Calculated properties

LaRu4P3 in No. 123 was studied in r2SCAN, where its formation energy relative to the convex hull equals 39 meV per atom, its cohesive energy of the solid equals 5.78 eV atom⁻¹, its density of states at the Fermi level equals 0.59 per eV per atom, its γ_bare equals 11.04 mJ/(mol K²) and its calculated density equals 8.17 g/cc.